formula & symmetry & functional & result \\
\hline
Zr$_5$Sb$_3$ & P6$_3$/mcm, #193 & r2SCAN+rVV10 & unit-cell volume (Z = 2) 357.6 Å³ \\
Ti4InAg5Al6 & Fmmm & r²SCAN & volume of the conventional unit cell (Z = 4) 1060 Å³ \\